According to r²SCAN, monoclinic O10P3RbZn2 [C2/c, No. 15] has a modulus of the zinc nuclear quadrupole coupling e²Qq/h of 10.2 MHz and a highest zero-field quadrupole resonance frequency of the Zn nuclei of 2.97 MHz.
At the r2SCAN+U+rVV10 level, triclinic Cr2F12K [P-1, No. 2] shows a modulus of the chromium nuclear quadrupole coupling e²Qq/h of 21.9 MHz and a highest zero-field quadrupole resonance frequency of the Cr nuclei of 11.0 MHz.
According to r²SCAN, orthorhombic F6MgRbZn [Imma, No. 74] has a modulus of the magnesium nuclear quadrupole coupling e²Qq/h of 6.35 MHz, a highest zero-field quadrupole resonance frequency of the Mg nuclei of 1.78 MHz, an EFG tensor eigenvalue V_zz for Zn of -2.20 ×10²¹ V/m², a Zn quadrupolar asymmetry parameter η_Q of 0.52, a modulus of the zinc nuclear quadrupole coupling e²Qq/h of 6.49 MHz and a highest zero-field quadrupole resonance frequency of the Zn nuclei of 1.86 MHz.
According to r²SCAN, MgZrO3 [Pnma] has a modulus of the zirconium nuclear quadrupole coupling e²Qq/h of 33.8 MHz and a highest zero-field quadrupole resonance frequency of the Zr nuclei of 10.0 MHz.
At the r²SCAN level, hexagonal AlC3Hf2Ta2 [P6_3/mmc, No. 194] shows a modulus of the tantalum nuclear quadrupole coupling e²Qq/h of 654 MHz, a highest zero-field quadrupole resonance frequency of the Ta nuclei of 140 MHz, an EFG tensor eigenvalue V_zz for Al of -4.20 ×10²¹ V/m², an Al quadrupolar asymmetry parameter η_Q of 0.00, a modulus of the aluminum nuclear quadrupole coupling e²Qq/h of 14.9 MHz and a highest zero-field quadrupole resonance frequency of the Al nuclei of 4.46 MHz.
At the r²SCAN level, monoclinic CuKS3Sc [P2_1/m, No. 11] shows a modulus of the copper nuclear quadrupole coupling e²Qq/h of 33.7 MHz, a highest zero-field quadrupole resonance frequency of the Cu nuclei of 18.1 MHz, an EFG tensor eigenvalue V_zz for Sc of 1.40 ×10²¹ V/m², a Sc quadrupolar asymmetry parameter η_Q of 0.17, a modulus of the scandium nuclear quadrupole coupling e²Qq/h of 7.45 MHz and a highest zero-field quadrupole resonance frequency of the Sc nuclei of 1.59 MHz.
According to r2SCAN+rVV10, orthorhombic ordered CoTeBr0.5Cl0.5 [Pmm2, No. 25] has a modulus of the chlorine nuclear quadrupole coupling e²Qq/h of 19.5 MHz and a highest zero-field quadrupole resonance frequency of the Cl nuclei of 10.2 MHz.
According to r2SCAN+rVV10, hexagonal Ca2CuSb3Zn2 [P6_3/mmc, No. 194] has a modulus of the copper nuclear quadrupole coupling e²Qq/h of 35.7 MHz, a highest zero-field quadrupole resonance frequency of the Cu nuclei of 17.8 MHz, an EFG tensor eigenvalue V_zz for Zn of 0.90 ×10²¹ V/m², a Zn quadrupolar asymmetry parameter η_Q of 0.00, a modulus of the zinc nuclear quadrupole coupling e²Qq/h of 2.66 MHz and a highest zero-field quadrupole resonance frequency of the Zn nuclei of 0.799 MHz.
At the r2SCAN+rVV10 level, triclinic C10H9IO2S [P-1, No. 2] shows a modulus of the iodine nuclear quadrupole coupling e²Qq/h of 1840 MHz and a highest zero-field quadrupole resonance frequency of the I nuclei of 552 MHz.
According to r²SCAN, LaIrPdSn2 [P4/nmm] has a modulus of the palladium nuclear quadrupole coupling e²Qq/h of 68.3 MHz and a highest zero-field quadrupole resonance frequency of the Pd nuclei of 20.5 MHz.
According to r2SCAN+rVV10, Rb2K5O2Br3 [I4/mmm] has a modulus of the oxygen nuclear quadrupole coupling e²Qq/h of 0.205 MHz and a highest zero-field quadrupole resonance frequency of the O nuclei of 0.062 MHz.
According to r²SCAN, tetragonal Bi3CuTi2 [P-4m2, No. 115] has a modulus of the copper nuclear quadrupole coupling e²Qq/h of 5.15 MHz and a highest zero-field quadrupole resonance frequency of the Cu nuclei of 2.58 MHz.
At the r²SCAN level, tetragonal Hf2MgZn2 [P4/mbm, No. 127] shows a modulus of the hafnium nuclear quadrupole coupling e²Qq/h of 1645 MHz, a highest zero-field quadrupole resonance frequency of the Hf nuclei of 352 MHz, an EFG tensor eigenvalue V_zz for Zn of -2.18 ×10²¹ V/m², a Zn quadrupolar asymmetry parameter η_Q of 0.10, a modulus of the zinc nuclear quadrupole coupling e²Qq/h of 6.42 MHz and a highest zero-field quadrupole resonance frequency of the Zn nuclei of 1.92 MHz.
At the r²SCAN level, tetragonal AlMgPt6 [P4/mmm, No. 123] shows a modulus of the aluminum nuclear quadrupole coupling e²Qq/h of 0.778 MHz and a highest zero-field quadrupole resonance frequency of the Al nuclei of 0.234 MHz.
According to r²SCAN, hexagonal CrNbSi [P-62m, No. 189] has a modulus of the chromium nuclear quadrupole coupling e²Qq/h of 6.33 MHz and a highest zero-field quadrupole resonance frequency of the Cr nuclei of 3.19 MHz.
At the r²SCAN level, orthorhombic Ba2Ga2Sr [Immm, No. 71] shows a modulus of the strontium nuclear quadrupole coupling e²Qq/h of 66.1 MHz, a highest zero-field quadrupole resonance frequency of the Sr nuclei of 10.8 MHz, an EFG tensor eigenvalue V_zz for Ga of 9.32 ×10²¹ V/m², a Ga quadrupolar asymmetry parameter η_Q of 0.37, a modulus of the gallium nuclear quadrupole coupling e²Qq/h of 38.5 MHz and a highest zero-field quadrupole resonance frequency of the Ga nuclei of 19.7 MHz.
According to r²SCAN, orthorhombic GaNbV [Imma, No. 74] has a modulus of the vanadium nuclear quadrupole coupling e²Qq/h of 2.24 MHz, a highest zero-field quadrupole resonance frequency of the V nuclei of 0.477 MHz, an EFG tensor eigenvalue V_zz for Ga of 9.22 ×10²¹ V/m², a Ga quadrupolar asymmetry parameter η_Q of 0.78, a modulus of the gallium nuclear quadrupole coupling e²Qq/h of 38.1 MHz and a highest zero-field quadrupole resonance frequency of the Ga nuclei of 20.9 MHz.
At the r2SCAN+U level, CrRuF6 [R-3] shows a modulus of the ruthenium nuclear quadrupole coupling e²Qq/h of 219 MHz, a highest zero-field quadrupole resonance frequency of the Ru nuclei of 65.6 MHz, an EFG tensor eigenvalue V_zz for F of 14.3 ×10²¹ V/m² and a F quadrupolar asymmetry parameter η_Q of 0.25.
According to r²SCAN, tetragonal LaMgScSn2 [I-4m2, No. 119] has a modulus of the scandium nuclear quadrupole coupling e²Qq/h of 7.91 MHz, a highest zero-field quadrupole resonance frequency of the Sc nuclei of 1.69 MHz, an EFG tensor eigenvalue V_zz for Mg of 0.55 ×10²¹ V/m², a Mg quadrupolar asymmetry parameter η_Q of 0.00, a modulus of the magnesium nuclear quadrupole coupling e²Qq/h of 2.67 MHz and a highest zero-field quadrupole resonance frequency of the Mg nuclei of 0.800 MHz.
At the r²SCAN level, tetragonal DyGa4Ti2 [I4/mmm, No. 139] shows a modulus of the gallium nuclear quadrupole coupling e²Qq/h of 26.7 MHz and a highest zero-field quadrupole resonance frequency of the Ga nuclei of 13.7 MHz.
At the r²SCAN level, tetragonal CuGa4La2Ni3 [P-4m2, No. 115] shows a modulus of the copper nuclear quadrupole coupling e²Qq/h of 14.3 MHz and a highest zero-field quadrupole resonance frequency of the Cu nuclei of 7.13 MHz.
At the r²SCAN level, tetragonal AsBa4Pt [I4/mcm, No. 140] shows a modulus of the arsenic nuclear quadrupole coupling e²Qq/h of 3.94 MHz and a highest zero-field quadrupole resonance frequency of the As nuclei of 1.97 MHz.
According to r²SCAN, tetragonal HfPd2Zn [P4/mmm, No. 123] has a modulus of the palladium nuclear quadrupole coupling e²Qq/h of 47.7 MHz, a highest zero-field quadrupole resonance frequency of the Pd nuclei of 14.3 MHz, an EFG tensor eigenvalue V_zz for Zn of -1.58 ×10²¹ V/m², a Zn quadrupolar asymmetry parameter η_Q of 0.00, a modulus of the zinc nuclear quadrupole coupling e²Qq/h of 4.65 MHz and a highest zero-field quadrupole resonance frequency of the Zn nuclei of 1.40 MHz.
At the r²SCAN level, orthorhombic BaPdSn4 [Cmcm, No. 63] shows a modulus of the palladium nuclear quadrupole coupling e²Qq/h of 18.5 MHz and a highest zero-field quadrupole resonance frequency of the Pd nuclei of 5.18 MHz.